DFT results

Within DFT (r2SCAN), PdCaF$_{4}$ in I$\bar{4}$m2 is found to have a zz component of the Ca electric-field-gradient tensor in its principal axis system of 0.195 ×10²¹ V/m², an asymmetry parameter of the electric field gradient at Ca of 0.00, a Ca quadrupolar coupling magnitude of 0.193 MHz, a highest NQR transition frequency for Ca of 0.041 MHz, a zz component of the F electric-field-gradient tensor in its principal axis system of 13.7 ×10²¹ V/m² and an asymmetry parameter of the electric field gradient at F of 0.53.
Ba3LaRh2O9 in P-3m1 was studied in hybrid DFT (HSE06), where its maximum magnitude of the atomic-sphere moment μ(Rh) equals 0.88 μ_B and its maximum magnitude of the atomic-sphere moment μ(O) equals 0.22 μ_B.
Al$_{2}$VHf in I4/mmm was studied in DFT (PBEsol), where its bulk elastic modulus equals 131 GPa.
rhombohedral B4C in R-3m (on the r2SCAN structure) was studied in DD-r2SCANH, where its theoretical bandgap energy equals 2.60 eV. Measurements on it find a band gap of 2.09 eV (boron carbide, exact stoichiometry not stated; later revised value).
Within DFT (PBEsol), Ga$_{6}$CuZn$_{2}$Ti$_{3}$ in C2/m is found to have a D(E) averaged from about 0.4 eV below to about 0.4 eV above E$_{F}$ of 0.325 states/eV per atom, a polycrystalline shear modulus in the Voigt-Reuss-Hill approximation of 79.46 GPa, a modulus of elasticity (Hill average) of 196.0 GPa, a highest phonon frequency at q = 0 for the cell used in the calculation of 294.8 1/cm, a TiZnGa$_{2}$–TiCuGa$_{2}$ mixing energy (P4/mmm endmembers as reference) of -9.288 meV per atom and a Voigt-Reuss-Hill Poisson ratio ν$_{VRH}$ of 0.234.
Within r2SCAN + SOC, electrons as charge carriers in SnCdCu$_{2}$SeS$_{3}$ in Cm (remark: The undoped crystal's own electrons and holes change the coefficient by 10 μV/K or more up to 10¹⁸ per cm³ at 600 K and up to 10¹⁹ at 900 K, and the second set's often at heavier doping and lower temperature too. Those values hang on the gap, and on giving electrons and holes the same relaxation time. r2SCAN usually makes a gap too narrow. HSE06 gives these bands a gap of 0.97 eV) is found to have a Seebeck coefficient S at room temperature and doping concentration 1e+18 cm⁻³ of -176 uV/K, a Seebeck coefficient S at room temperature and doping concentration 1e+19 cm⁻³ of -65 uV/K and a Seebeck coefficient S at room temperature and doping concentration 1e+20 cm⁻³ of -26 uV/K.
ScGaSrS$_{4}$ in P4/nbm was studied in DFT (r2SCAN), where its ρ$_{calc}$ equals 3.145 g/cm³, its average nearest-neighbor distance equals 2.469 angstrom, its lattice parameter a equals 7.580 angstrom, its c-axis lattice parameter equals 6.075 angstrom and its average nearest-neighbor distance at the 4-coordinate Sc site equals 2.406 angstrom.
Pd$_{2}$Sr$_{2}$Ge$_{3}$ in Cmcm was studied in DFT (r2SCAN), where its worst-axis ρ$_{0λ}$ equals 58.8 ×10⁻¹⁶ Ω m².
NiRhY in Imma was studied in r2SCAN+rVV10, where its D(E) averaged from about 0.2 eV below to about 0.2 eV above E$_{F}$ equals 0.839 states/eV per atom.
Within DFT (r2SCAN), ThLa$_{2}$S$_{5}$ in Pnma (T/K = 300) is found to have a median mean free path Λ of thermal energy carriers of 45 nm, a median v$_{g}$ of heat-carrying phonons of 2.3 km/s and a median phonon lifetime (heat-carrying modes) of 16 ps.
PdBaO$_{2}$ in Cmcm was studied in DFT (r2SCAN) (remark: elastically unstable), where its stiffness coefficient c$_{44}$ equals 18.5 GPa, its stiffness coefficient c$_{55}$ equals -19.2 GPa and its stiffness coefficient c$_{66}$ equals 37.8 GPa.
Within r2SCAN+U, Mg10FeO11 in P-1 is found to have an E_above_hull of 6 meV per atom and a ρ$_{calc}$ of 3.82 g/cm³.
Y$_{2}$HoRb$_{3}$Se$_{6}$ in C2/m was studied in r2SCAN+rVV10, where its electron DOS mass m$_{de}$ equals 1.3 m_e, its effective density of states for electrons at room temperature equals 3.9e+19 cm⁻³, its CB1–CB2 separation equals 0.32 eV, its effective mass of a hole (m*$_{h}$) equals 0.74 m_e, its hole DOS effective mass equals 1.5 m_e and its valence band effective density of states N$_{v}$ at room temperature equals 4.4e+19 cm⁻³.
In$_{2}$S$_{3}$ (diindium trisulfide) in P6$_{1}$ (T/K = 600) was studied in r2SCAN+rVV10, where its κ$_{L}$ along a in a single 100 nm grain equals 0.75 W/m·K, its κ$_{L}$ along b in a single 100 nm grain equals 0.75 W/m·K and its c-axis lattice thermal conductivity of a single 100 nm grain equals 0.90 W/m·K.
Within DFT (PBEsol), Al$_{3}$PAsSb in P3m1 (remark: doubtful) is found to have a mean electronic dielectric constant ε$_{∞}$ of 10.18 and an orientationally averaged refractive index in the long-wavelength limit of 3.191.
Within r2SCAN+U, KTiVF6 in C2/c is found to have an E_above_hull of 44 meV per atom and a ρ$_{calc}$ of 2.88 g/cm³.
Within DFT (r2SCAN), Pd (palladium) (uniaxial [110] strain of +3.6%, laterally clamped) is found to have an average nearest-neighbor distance of 2.764 angstrom, a minimum distance from Pd to its nearest neighbors of 2.764 angstrom and a longest Pd bond length in the first coordination shell of 2.863 angstrom.
K2HgSiS2Se2 in C2 was studied in PET-OMAD-S+D3(BJ) (machine-learned potential), where its bulk elastic modulus equals 36 GPa.
Within r2SCAN+rVV10, a-Si$_{0.88}$Zr$_{0.12}$O$_{0.24}$N$_{1.173}$ (remark: a learned potential made the glass; this method failed its lab check; its conductivities tend to be low) is found to have a κ$_{AF}$(300 K) of 1.13 W/m·K and a thermal diffusivity α at room temperature of 0.549 mm²/s.
Within r2SCAN+rVV10, C$_{10}$H$_{3}$Br$_{2}$Cl$_{2}$IN$_{2}$ in P1 is found to have an E_above_hull of 297 meV per atom, a cohesive energy E$_{c}$ of 4.94 eV atom⁻¹, a ρ$_{calc}$ of 2.58 g/cm³ and a formation energy E$_{f}$ calculated with spin–orbit coupling (SOC) of 0.102 eV atom⁻¹.
Within r2SCAN+rVV10 with HSE06 band edges, Mo$_{2}$C(101) (Pbcn) on top of ZrO$_{2}$(111) (Fm$\bar{3}$m) (remark: this method failed a lab check: a barrier's change between two metals on one substrate) is found to have a Schottky barrier Φ$_{n}$ of 1.39 eV and a Schottky barrier Φ$_{p}$ of 3.61 eV.
V4O7 in P-1 was studied in the RPA on the spins' coupling (on r2SCAN+U's orbitals) (remark: too small to rank the orders), where its FM stabilisation energy in the random-phase approximation (RPA) equals -4 meV per magnetic atom.
interfacial antimony impurity on silicon lattice sites, ZrSi(001) on Si(111) (incorporated dose: 1.95x10^14 at/cm2) was studied in DFT (r2SCAN) (remark: the Fermi level reaches a band edge; an idealized interface; this method failed its lab check), where its Schottky barrier height for electrons equals 0.01 eV and its p-type SBH equals 0.77 eV.
PdRa$_{2}$O$_{3}$ in Immm was studied in DFT (r2SCAN), where its lattice parameter a equals 4.001 angstrom, its lattice constant b equals 4.155 angstrom, its c-axis lattice parameter equals 13.62 angstrom, its ρ$_{calc}$ equals 8.896 g/cm³, its average nearest-neighbor distance equals 2.303 angstrom and its mean separation ⟨d⟩ between radium and its 7 closest neighbors equals 2.848 angstrom.
ordered Zr$_{0.25}$Ti$_{0.75}$N in Pm$\bar{3}$m was studied in DFT (r2SCAN), where its absorptive part ε$_{2}$ of the interband dielectric function averaged from 800 to 2500 nm equals 5.1.
Within DFT (LDA), CoSn$_{2}$ (cobalt distannide) in I4/mcm is found to have a D(E) averaged from about 0.4 eV below to about 0.4 eV above E$_{F}$ of 0.564 states/eV per atom.
Within r2SCAN+rVV10 shifted to the HSE06 gap, PuCs$_{2}$O$_{5}$ in P4/mmm is found to have a n$_{⊥c}$ (λ = 589 nm) of 1.97 and an index of refraction for c-polarized light (589 nm) of 2.09.
Within TM, ordered Hf$_{0.75}$Zr$_{0.25}$O$_{2}$ in P$\bar{4}$m2 (ε$_{biax}$ = -0.75% in the (100) plane) is found to have an E$_{strained}$ − E$_{unstrained}$ of 1.376 meV per atom and a mean in-plane stress σ$_{∥}$ (positive = tensile) of -2.369 GPa.
Within DFT (r2SCAN), L12 Rh$_{3}$V is found to have a scattering efficiency of the most intense Raman band of 0 ×10⁻⁹ per cm per sr and a combined scattering efficiency of all Raman-active modes of 0 ×10⁻⁹ per cm per sr.
Within PET-OMat-S (machine-learned potential), Ti3TaCoAl5 in P4mm is found to have a bulk elastic modulus of 125 GPa.
Within PET-MAD-S 1.6 (machine-learned potential), TaTlRa$_{2}$O$_{6}$ in Fm$\bar{3}$m is found to have an isotropic aggregate V$_{P}$ of 4.643 km/s, a transverse sound velocity v$_{t}$ of the polycrystalline aggregate of 2.659 km/s and a θ$_{D}$ from the mean sound velocity of 350.7 K.
Cr$_{3}$AlMn$_{2}$S$_{8}$ in R$\bar{3}$m was studied in DFT (r2SCAN), where its theoretical bandgap energy equals 1.46 eV.